Simulation summary

r2SCAN meta-GGA predicts that CdHgTeSe (space group P4/mmm) has a theoretical density of 8.332 g/cm³, a mean nearest-neighbour distance of 2.936 Å, a length of lattice vector a of 4.151 Å, a unit-cell parameter c of 6.008 Å and a mean bond length between the Hg site and its 6 nearest neighbours of 2.958 Å.
r²SCAN+rVV10 predicts that non-crystalline 40.8Al2O3·49.3SiO2·9.9BaO (remark: a learned potential made the glass) has a mass per unit volume of 2.99 g/cm³.